First-principles data

Formula & Space group & Case & Functional & Result \\
\hline
monoclinic RuCuO4(010) surface & No. 14 & 8.7 Å thick & PBEsol+DMFT & electronic specific heat coefficient 13.116 mJ/(mol K²) \\
RuB & Immm & - & PBEsol+DMFT & electronic specific heat coefficient 1.588 mJ/(mol K²) \\
monoclinic Ni5Ge & No. 12 & under biaxial strain of +1% in the (100) plane & PBEsol+DMFT & electronic specific heat coefficient 33.294 mJ/(mol K²) \\
rhombohedral Ba3YInS6 & No. 167 & - & r2SCAN+rVV10 & heat capacity at constant volume (50 K) 88 J/(mol K); heat capacity at constant volume (100 K) 177 J/(mol K); heat capacity at constant volume (200 K) 241 J/(mol K); heat capacity at constant volume (298 K) 258 J/(mol K); heat capacity at constant volume (600 K) 271 J/(mol K); heat capacity at constant volume (1000 K) 273 J/(mol K) \\